First-principles data

Compound; Symmetry; Functional; Result
tetragonal MgCdSiS₄; I4̄, No. 82; r2SCAN; "volume of the conventional unit cell 337.4 Å³; number of atoms in the cell 14"
hexagonal ordered Fr₃SeI₀.₅Br₀.₅; P6̄m2, No. 187; PET-MAD-S 1.6 (machine-learned potential); "volume of the conventional unit cell 595.9 Å³; number of atoms in the cell 10"
hexagonal Hf₂CuC; P6₃/mmc, No. 194; MS-B86bl; "volume of the unit cell 122.0 Å³; number of atoms in the cell 8"
triclinic BiSb₃S₄Br₄; P1, No. 1; rVV10; "cell volume 335.9 Å³; number of formula units Z 1"